1. half-Heusler ZrRhSb, (110)-plane biaxial strain: +1%: r²SCAN strain energy 3.148 meV per atom, average of the two in-plane principal stresses (tension taken as positive) 2.455 GPa
2. Y4Mg3In (R-3m): r²SCAN optical dielectric constant (real part, 633 nm) 1.1, imaginary part of the dielectric constant at a wavelength of 633 nm 18
3. HfO2 (Pca21), Sr on Hf's site next to Zr on Hf's site: r²SCAN (remark: the host may rearrange around Sr_Hf–Zr_Hf(+1)) charge-state transition level (+/0) referenced to the VBM 0.04 eV
4. HfTaS2Se2 (Cm), sheet, 1 layer: rVV10 cleaving energy 0.44 J m⁻²
5. tetragonal MgCo4Si6 (I-42m, no. 121): r²SCAN (remark: metallic, and in good metals electrons carry most of the heat) ratio of bulk to shear moduli (K/G) 1.79, longitudinal sound velocity 7.68 km/s, transverse elastic wave velocity v_t 4.35 km/s, Debye velocity 4.84 km/s, T_D 611 K, glass limit of κ_lat 1.6 W/m·K
6. rhombohedral SrAu6Ge (R-3m, no. 166): r²SCAN volume-normalised absorption cross-section of a small spherical particle in water over 400–700 nm 18 μm²/μm³, volume-normalised absorption cross-section of a small spherical particle in water over 700–1350 nm 4.2 μm²/μm³
7. cubic TiMnIrZn (F-43m, no. 216): MACE-MPA-0 (machine-learned potential) isotropic aggregate V_P 4.882 km/s, polycrystalline shear wave velocity 2.374 km/s, Debye temperature from elastic constants 327.7 K
8. Ca2AlSi2 (P4/mbm): r²SCAN bulk modulus B 63 GPa
9. Y3AlAs4 (R3m): SevenNet-0 (machine-learned potential) volume 31.6 Å³ per atom
10. rhombohedral CuBe3AlO5 (R3m, no. 160): r²SCAN+U E_hull (compound itself excluded from the hull) 7 meV per atom
11. monoclinic CuTi2Se4 (C2/m, no. 12): HSE06 largest magnitude of the magnetisation integrated over one Ti-centred atomic sphere 0.45 μB
12. tetragonal HfNiCuSi2 (I-4m2, no. 119): r²SCAN T_c using a Morel–Anderson pseudopotential μ* of 0.10 0.00 K, T_c using a Morel–Anderson pseudopotential μ* of 0.16 0.00 K